According to r2SCAN+rVV10, KF·4H$_2$O in P2$_1$/c has a K 3p electron count per atom (filled states) of 6.0, a DOS-weighted average of E − E$_{VBM}$ over occupied K 3p states of -9.74 eV, an O 2p electron count per atom (filled states) of 5.1, a DOS-weighted average of E − E$_{VBM}$ over occupied O 2p states of -2.37 eV, a H 1s electron count per atom (filled states) of 0.4 and a DOS-weighted average of E − E$_{VBM}$ over occupied H 1s states of -5.66 eV.

According to DFT (r2SCAN), HfNiPtIn intermetallic in F$\bar{4}$3m has an In 5s electron count per atom (filled states) of 1.1, a band center ε_5s − E$_F$ of occupied In states of -7.04 eV, an In 5p electron count per atom (filled states) of 2.5 and a band center ε_5p − E$_F$ of occupied In states of -3.81 eV.

According to DFT (r2SCAN), Ca$_2$YMg$_3$ intermetallic in P4/mmm has an Y 4d electron count per atom (filled states) of 2.6 and a band center ε_4d − E$_F$ of occupied Y states of -1.01 eV.

At the DFT (r2SCAN) level, Ba$_5$B$_4$O$_{10}$F$_2$ in C2/c shows a F 2p electron count per atom (filled states) of 5.8 and a DOS-weighted average of E − E$_{VBM}$ over occupied F 2p states of -3.16 eV.

According to DFT (r2SCAN), LaRhIrSnP in P4/nmm has a P 3p electron count per atom (filled states) of 3.4 and a band center ε_3p − E$_F$ of occupied P states of -5.30 eV.

According to DFT (r2SCAN), MnFe$_5$ intermetallic in Amm2 has a Mn 3d electron count per atom (filled states) of 5.8, a band center ε_3d − E$_F$ of occupied Mn states of -2.41 eV, a Fe 3d electron count per atom (filled states) of 6.7 and a band center ε_3d − E$_F$ of occupied Fe states of -2.72 eV.

At the DFT (r2SCAN) level, Ba2Sn8Bi in P-1 shows a Bi 6s electron count per atom (filled states) of 1.8, a band center ε_6s − E$_F$ of occupied Bi states of -10.90 eV, a Bi 6p electron count per atom (filled states) of 3.3 and a band center ε_6p − E$_F$ of occupied Bi states of -2.67 eV.

According to r2SCAN+U, BaYPuO6 in P-31c has a Pu 5f electron count per atom (filled states) of 4.7, a DOS-weighted average of E − E$_{VBM}$ over occupied Pu 5f states of -1.74 eV, an O 2p electron count per atom (filled states) of 4.7 and a DOS-weighted average of E − E$_{VBM}$ over occupied O 2p states of -1.83 eV.

According to DFT (r2SCAN), SrLa$_3$Al$_8$ intermetallic in R3m has a La 5d electron count per atom (filled states) of 2.4, a band center ε_5d − E$_F$ of occupied La states of -2.04 eV, a La 4f electron count per atom (filled states) of 0.2, a band center ε_4f − E$_F$ of occupied La states of -1.34 eV, an Al 3p electron count per atom (filled states) of 2.1 and a band center ε_3p − E$_F$ of occupied Al states of -2.73 eV.

According to r2SCAN+U, Li2V2(PO4)3 in P21/c has a V 3d electron count per atom (filled states) of 3.0, a DOS-weighted average of E − E$_{VBM}$ over occupied V 3d states of -3.34 eV, a P 3p electron count per atom (filled states) of 1.0, a DOS-weighted average of E − E$_{VBM}$ over occupied P 3p states of -6.75 eV, an O 2p electron count per atom (filled states) of 5.0 and a DOS-weighted average of E − E$_{VBM}$ over occupied O 2p states of -4.51 eV.

At the DFT (r2SCAN) level, Ca3Rh4Sn4 in I-43m shows a Rh 4d electron count per atom (filled states) of 8.5, a band center ε_4d − E$_F$ of occupied Rh states of -2.55 eV, a Sn 5s electron count per atom (filled states) of 1.5, a band center ε_5s − E$_F$ of occupied Sn states of -7.82 eV, a Sn 5p electron count per atom (filled states) of 3.0 and a band center ε_5p − E$_F$ of occupied Sn states of -2.88 eV.

According to r2SCAN+U, CoMnFeO$_4$ (cobalt manganese iron oxide) in P4$_1$22 has a Co 3d electron count per atom (filled states) of 7.2, a DOS-weighted average of E − E$_{VBM}$ over occupied Co 3d states of -3.62 eV, a Mn 3d electron count per atom (filled states) of 4.9, a DOS-weighted average of E − E$_{VBM}$ over occupied Mn 3d states of -4.36 eV, a Fe 3d electron count per atom (filled states) of 5.6 and a DOS-weighted average of E − E$_{VBM}$ over occupied Fe 3d states of -7.09 eV.

According to DFT (r2SCAN), TlBeB$_3$O$_6$ in Pna2$_1$ has a Tl 6s electron count per atom (filled states) of 1.8, a DOS-weighted average of E − E$_{VBM}$ over occupied Tl 6s states of -2.27 eV, a Tl 6p electron count per atom (filled states) of 0.5, a DOS-weighted average of E − E$_{VBM}$ over occupied Tl 6p states of -2.38 eV, a B 2p electron count per atom (filled states) of 1.1 and a DOS-weighted average of E − E$_{VBM}$ over occupied B 2p states of -5.28 eV.

At the DFT (r2SCAN) level, KCaNb$_2$O$_6$F in Imma shows a F 2p electron count per atom (filled states) of 5.8 and a DOS-weighted average of E − E$_{VBM}$ over occupied F 2p states of -3.42 eV.

According to r2SCAN+rVV10, AgSn$_5$Te$_6$ (silver tin telluride) in C2/m has an Ag 4d electron count per atom (filled states) of 9.9, a band center ε_4d − E$_F$ of occupied Ag states of -4.12 eV, a Sn 5s electron count per atom (filled states) of 1.8, a band center ε_5s − E$_F$ of occupied Sn states of -6.29 eV, a Sn 5p electron count per atom (filled states) of 2.0 and a Te 5s electron count per atom (filled states) of 1.8.

At the DFT (r2SCAN) level, TmNi2B2C in I4/mmm shows a Tm 5d electron count per atom (filled states) of 2.0, a band center ε_5d − E$_F$ of occupied Tm states of -4.31 eV, a Ni 3d electron count per atom (filled states) of 8.7, a band center ε_3d − E$_F$ of occupied Ni states of -2.68 eV, a B 2p electron count per atom (filled states) of 2.6 and a band center ε_2p − E$_F$ of occupied B states of -5.04 eV.

At the DFT (r2SCAN) level, BaSrAl intermetallic in I4mm shows a Ba 5p electron count per atom (filled states) of 6.0, a band center ε_5p − E$_F$ of occupied Ba states of -14.35 eV, an Al 3p electron count per atom (filled states) of 3.0 and a band center ε_3p − E$_F$ of occupied Al states of -1.06 eV.

At the r2SCAN+rVV10 level, RbGeAt3 in P21/m shows an At 6p electron count per atom (filled states) of 5.3 and a DOS-weighted average of E − E$_{VBM}$ over occupied At 6p states of -1.71 eV.

According to DFT (r2SCAN), MgPdAl intermetallic in Pnma has a Pd 4d electron count per atom (filled states) of 9.5, a band center ε_4d − E$_F$ of occupied Pd states of -3.81 eV, an Al 3p electron count per atom (filled states) of 2.6 and a band center ε_3p − E$_F$ of occupied Al states of -3.22 eV.

At the r2SCAN+U level, Mo2(PO4)3 in P-1 shows a Mo 4d electron count per atom (filled states) of 3.6, a DOS-weighted average of E − E$_{VBM}$ over occupied Mo 4d states of -4.42 eV, a P 3p electron count per atom (filled states) of 1.0, a DOS-weighted average of E − E$_{VBM}$ over occupied P 3p states of -6.28 eV, an O 2p electron count per atom (filled states) of 5.0 and a DOS-weighted average of E − E$_{VBM}$ over occupied O 2p states of -4.09 eV.

According to DFT (r2SCAN), YSc12Zr5 in C2/m has an Y 4d electron count per atom (filled states) of 2.4, a band center ε_4d − E$_F$ of occupied Y states of -1.28 eV, a Sc 3d electron count per atom (filled states) of 1.8, a band center ε_3d − E$_F$ of occupied Sc states of -0.92 eV, a Zr 4d electron count per atom (filled states) of 3.2 and a band center ε_4d − E$_F$ of occupied Zr states of -1.13 eV.

According to DFT (r2SCAN), ordered ScPtGa$_{0.5}$Al$_{1.5}$ in Cm has a Ga 4p electron count per atom (filled states) of 2.5, a band center ε_4p − E$_F$ of occupied Ga states of -3.28 eV, an Al 3p electron count per atom (filled states) of 2.3 and a band center ε_3p − E$_F$ of occupied Al states of -3.38 eV.

At the r2SCAN+rVV10 level, Sr2BiSe4 in Pbam shows a Bi 6s electron count per atom (filled states) of 1.9, a band center ε_6s − E$_F$ of occupied Bi states of -10.46 eV, a Bi 6p electron count per atom (filled states) of 2.3, a Se 4p electron count per atom (filled states) of 5.0 and a band center ε_4p − E$_F$ of occupied Se states of -1.75 eV.

According to DFT (r2SCAN), Sc$_2$NiAl intermetallic in Pmm2 has a Sc 3d electron count per atom (filled states) of 1.9, a band center ε_3d − E$_F$ of occupied Sc states of -1.82 eV, a Ni 3d electron count per atom (filled states) of 8.8, a band center ε_3d − E$_F$ of occupied Ni states of -1.88 eV, an Al 3p electron count per atom (filled states) of 2.6 and a band center ε_3p − E$_F$ of occupied Al states of -2.42 eV.

At the r2SCAN+U level, Y$_2$CuGe$_4$O$_{12}$ in P$\bar{1}$ shows a Ge 4p electron count per atom (filled states) of 1.0, a DOS-weighted average of E − E$_{VBM}$ over occupied Ge 4p states of -4.21 eV, an O 2p electron count per atom (filled states) of 5.0 and a DOS-weighted average of E − E$_{VBM}$ over occupied O 2p states of -2.46 eV.

According to DFT (r2SCAN), Y8P3NSe4 in R-3m has an Y 4d electron count per atom (filled states) of 1.9, a band center ε_4d − E$_F$ of occupied Y states of -3.42 eV, a P 3p electron count per atom (filled states) of 3.9, a band center ε_3p − E$_F$ of occupied P states of -3.41 eV, a N 2p electron count per atom (filled states) of 4.2 and a band center ε_2p − E$_F$ of occupied N states of -3.63 eV.

According to DFT (r2SCAN), Sc$_2$CuAl$_3$ intermetallic in P6$_3$/mmc has a Sc 3d electron count per atom (filled states) of 1.9, a band center ε_3d − E$_F$ of occupied Sc states of -1.54 eV, a Cu 3d electron count per atom (filled states) of 9.7, a band center ε_3d − E$_F$ of occupied Cu states of -3.60 eV, an Al 3p electron count per atom (filled states) of 2.6 and a band center ε_3p − E$_F$ of occupied Al states of -3.24 eV.

At the DFT (r2SCAN) level, MgIrPdGa intermetallic in F$\bar{4}$3m shows an Ir 5d electron count per atom (filled states) of 8.4, a band center ε_5d − E$_F$ of occupied Ir states of -2.79 eV, a Pd 4d electron count per atom (filled states) of 9.4, a band center ε_4d − E$_F$ of occupied Pd states of -3.80 eV, a Ga 4s electron count per atom (filled states) of 1.2 and a band center ε_4s − E$_F$ of occupied Ga states of -7.70 eV.

At the r2SCAN+rVV10 level, FeTaTe$_2$ (iron tantalum telluride) in P2$_1$/c shows a Fe 3d electron count per atom (filled states) of 6.8, a band center ε_3d − E$_F$ of occupied Fe states of -2.65 eV, a Ta 5d electron count per atom (filled states) of 4.2, a band center ε_5d − E$_F$ of occupied Ta states of -2.75 eV, a Te 5s electron count per atom (filled states) of 1.8 and a band center ε_5s − E$_F$ of occupied Te states of -11.91 eV.

At the DFT (r2SCAN) level, La$_5$Ru$_2$Ga intermetallic in I4/mcm shows a La 5d electron count per atom (filled states) of 2.1, a band center ε_5d − E$_F$ of occupied La states of -1.85 eV, a La 4f electron count per atom (filled states) of 0.2, a band center ε_4f − E$_F$ of occupied La states of -1.47 eV, a Ru 4d electron count per atom (filled states) of 7.4 and a band center ε_4d − E$_F$ of occupied Ru states of -2.03 eV.

At the DFT (r2SCAN) level, Hf$_2$Ni$_9$Sn intermetallic in P4/mmm shows a Hf 5d electron count per atom (filled states) of 3.3, a band center ε_5d − E$_F$ of occupied Hf states of -3.32 eV, a Ni 3d electron count per atom (filled states) of 8.9, a band center ε_3d − E$_F$ of occupied Ni states of -2.06 eV, a Sn 5s electron count per atom (filled states) of 1.4 and a band center ε_5s − E$_F$ of occupied Sn states of -8.75 eV.

According to DFT (r2SCAN), Sc$_5$Ge$_2$ (scandium germanide) in C2/c has a Sc 3d electron count per atom (filled states) of 1.8, a band center ε_3d − E$_F$ of occupied Sc states of -1.35 eV, a Ge 4s electron count per atom (filled states) of 1.4, a band center ε_4s − E$_F$ of occupied Ge states of -8.81 eV, a Ge 4p electron count per atom (filled states) of 3.5 and a band center ε_4p − E$_F$ of occupied Ge states of -2.60 eV.